Crystal & Space group & Case & Functional & Result & experiment \\
\hline
Bi3SbS2Te4 & Cm & - & LDA & calculated max. energy gap near E_F 0.531 eV; calculated electronic gap between occupied and empty levels 0.531 eV & - \\
TiNF & Pmmn & - & r2SCAN+rVV10 & density ρ 3.94 g cm⁻³; energy relative to competing phases 58 meV per atom; cohesive energy per atom 6.05 eV/atom & - \\
A-type La2O3 & - & under 10 GPa & GGA-PBEsol & wavenumber of the lowest-lying optical phonon at the Brillouin zone centre (negative if imaginary) 117.5 cm⁻¹; directionally averaged lattice thermal conductivity κ_L at room temperature 11.48 W/(m·K); lattice contribution to the thermal conductivity normal to the c axis at room temperature 10.56 W/(m·K); lattice contribution to the c-axis thermal conductivity at room temperature 13.34 W/(m·K); orientation-averaged phonon thermal conductivity at room temperature for isotopically pure material 11.49 W/(m·K) & - \\
rocksalt TaC & - & under 2 GPa & revTPSS & density of states N(E) averaged over approximately E_F ± 0.2 eV 0.305 states/eV per atom; Fermi-surface average of v_F 9.900 10⁵ m/s & - \\
Mg2Ag2In & R3m & - & GGA-PBEsol & density ρ 6.66 g cm⁻³; DOS(E_F) 0.21 per eV per atom & - \\
Li2ZnMo2N4 & P-3m1 & - & r²SCAN & energy relative to competing phases 12 meV per atom & - \\
NiCoSiO4 & Imma & - & r2SCAN+U & density ρ 5.23 g cm⁻³; energy relative to competing phases 15 meV per atom & - \\
Ca3SbN & Pm-3m & - & r²SCAN & density ρ 3.74 g cm⁻³; energy relative to competing phases -130 meV per atom; cohesive energy per atom 4.02 eV/atom & - \\
PbZr(AsO4)2 & C2/m & - & r²SCAN & conduction-band density of states effective mass 0.95 mₑ; effective electron mass m_n* in the direction of lowest mass 0.52 mₑ; electron effective mass in the heaviest direction 2.62 mₑ; vertical energy gap from the conduction band edge to the next band up 0.74 eV; m*_DOS,h 2.85 mₑ; m_h* along the lightest direction 0.98 mₑ & - \\
SrGa2S4 & Cccm & - & HSE & calculated VBM–CBM gap 3.9 eV & SrGa2S4 (orthorhombic, Fddd): band gap = 4.4 eV \\
MgHfN2 & I41/amd & - & PBEsol, quasi-harmonic to first order & mean linear thermal expansivity at room temperature calculated with the PBEsol functional 9.0 ppm/°C; linear thermal expansivity α averaged from 300 K to 1000 K using the PBEsol functional 10.4 ppm/°C; Grüneisen γ (PBEsol, 300 K) 1.81 & - \\
ordered SnS1.5Se0.5 & Pmc21 & 2D form, 1-layer slab & revPBE+D3(BJ) & cleaving energy 0.5 J/m² & - \\